First-principles data

formula & symmetry & method & remark & result \\
\hline
orthorhombic CoCu & Amm2 & OFR2 & another spin order may be lower & magnetic moment 1.64 μB per formula unit \\
MgZn2Sb3 & P21/c & r2SCAN & - & total magnetization per formula unit 0.00 μ_B \\
FeIr7 & Fm-3m & PBEsol & not the ground state & total magnetic moment per formula unit 3.29 μB \\
monoclinic Ca$_{2}$PtPuO$_{6}$ & C2/m & r²SCAN+U & - & net magnetic moment 2.0 μB per formula unit \\
orthorhombic ScNiC$_{2}$ & Amm2 & r2SCAN & - & total spin moment 0.00 μB/formula unit \\
CuMnO3 & P-1 & r2SCAN & - & magnetic moment per formula unit 2.0 μB \\
triclinic CuSnOF$_{7}$ & P1 & r²SCAN+rVV10 & - & total spin moment 0.00 μB per formula unit \\
BaCdOS & P63mc & r2SCAN & - & magnetic moment 0.00 μB/formula unit \\